Calculated properties

Compound & Space group & Functional & Remark & Result \\
\hline
FePS3 & C2/m & vdW-DF2 & - & cell volume V 429.4 Å³; number of formula units Z 4 \\
FeO3Pt & #148 & MACE-MPA-0 (machine-learned potential) & not the ground state & cell volume V (hexagonal axes) 347.3 Å³; number of atoms in the cell 30; volume per atom 11.58 Å³ \\